First-principles data

crystal  symmetry  theory  result
EuMg2Sb2  P-3m1  r2SCAN+rVV10  1D u_rms(Eu) at 298 K 0.103 angstrom; 1D u_rms(Mg) at 298 K 0.109 angstrom; 1D u_rms(Sb) at 298 K 0.095 angstrom
CsCrV2O7  P2/c  r2SCAN+U  1D u_rms(Cs) at 298 K 0.120 angstrom; 1D u_rms(Cr) at 298 K 0.067 angstrom; 1D u_rms(V) at 298 K 0.071 angstrom; 1D u_rms(O) at 298 K 0.089 angstrom
SrAg2Si2  I4/mmm  r2SCAN  1D u_rms(Sr) at 298 K 0.087 angstrom; 1D u_rms(Ag) at 298 K 0.101 angstrom; 1D u_rms(Si) at 298 K 0.087 angstrom
ZrNF  P21/c  r2SCAN  1D u_rms(Zr) at 298 K 0.059 angstrom; 1D u_rms(N) at 298 K 0.070 angstrom; 1D u_rms(F) at 298 K 0.103 angstrom
SrBOF3  P21/c  r2SCAN  1D u_rms(Sr) at 298 K 0.098 angstrom; 1D u_rms(B) at 298 K 0.087 angstrom; 1D u_rms(O) at 298 K 0.100 angstrom; 1D u_rms(F) at 298 K 0.112 angstrom
BaGaAlS4  P4/nbm  r2SCAN+rVV10  1D u_rms(Ba) at 298 K 0.116 angstrom; 1D u_rms(Ga) at 298 K 0.103 angstrom; 1D u_rms(Al) at 298 K 0.100 angstrom; 1D u_rms(S) at 298 K 0.106 angstrom
MnSc2SnO6  R3  r2SCAN+U  1D u_rms(Mn) at 298 K 0.078 angstrom; 1D u_rms(Sc) at 298 K 0.066 angstrom; 1D u_rms(Sn) at 298 K 0.059 angstrom; 1D u_rms(O) at 298 K 0.075 angstrom
Sr4SeS3  C2/m  r2SCAN+rVV10  1D u_rms(Sr) at 298 K 0.091 angstrom; 1D u_rms(Se) at 298 K 0.091 angstrom; 1D u_rms(S) at 298 K 0.093 angstrom